Simulation summary

When Fe6Pd5Ni (space group Immm) is calculated with PBEsol, the volume of the unit cell (Z = 2) is 307.5 Å³.
When 24R-SiC is calculated with r2SCAN, the conventional cell volume (hexagonal axes) is 503.5 Å³, the number of atoms in the cell is 48 and the volume per atom is 10.49 Å³.
We ran HSE06 on Sn₃Pb₅ (space group P4̄3m, cubic) and found that its cell volume (8 atoms) is 313.9 Å³ and its volume per atom is 39.23 Å³.
We ran r2SCAN on Li (space group Im3̄m, cubic) and found that its unit-cell volume (2 atoms) is 42.04 Å³.
When WH (space group P6₃/mmc, hexagonal) is calculated with HSE06, the volume of the conventional unit cell is 34.83 Å³ and the number of atoms in the cell is 4.
When Pb₃SnO₆ (space group R3̄, rhombohedral) is calculated with MACE-MPA-0+D3(BJ) (machine-learned potential), the unit cell volume (hexagonal axes) is 440.5 Å³ and the number of formula units Z is 3.
We ran MACE-MPA-0 (machine-learned potential) on ZrTi₃VN₅ (space group I4mm, tetragonal) and found that its conventional cell volume is 202.2 Å³ and its number of formula units Z is 2.
When α-Ti (space group P6₃/mmc, hexagonal) is calculated with rev-vdW-DF2, the cell volume is 34.22 Å³ and the number of atoms in the cell is 2.
When MgScIrRh (space group F4̄3m, cubic) is calculated with PET-OMAD-S (machine-learned potential), the unit-cell volume is 245.9 Å³, the number of formula units Z is 4 and the volume per atom is 15.37 Å³.
We ran PBEsol on Ga₇As₆Sb (space group I4̄m2, tetragonal) and found that its volume of the unit cell (Z = 2) is 656.8 Å³.
When Cs₂TlAgBr₆ (space group Fm3̄m, cubic) is calculated with HSE06, the cell volume is 1398 Å³ and the number of atoms in the cell is 40.
When CsMnFeO₆ (space group P3̄1m, trigonal) is calculated with PET-OMat-S (machine-learned potential) (remark: not the ground state), the unit cell volume is 294.0 Å³ and the number of atoms in the cell is 18.
We ran r2SCAN on CaAg₂S₂ (space group P3̄m1, trigonal) and found that its cell volume (Z = 1) is 103.6 Å³.
When YFe₂Ga₂C (space group P4/mmm, tetragonal) is calculated with SOGGA, the cell volume V (6 atoms) is 78.68 Å³ and the volume per atom is 13.11 Å³.
We ran r2SCAN on BaCaSn (space group Pnma, orthorhombic) and found that its unit-cell volume (12 atoms) is 457.8 Å³.
When MnZnSe₂ (space group C2/m, monoclinic) is calculated with PBEsol, the conventional cell volume is 149.0 Å³ and the number of atoms in the cell is 8.